Calculated properties

We ran r²SCAN+U, scaled to measurement on Cd2O4Ti (Fd-3m) and found that its energy of Mn²⁺'s emission from r2SCAN+U is 1.78 eV.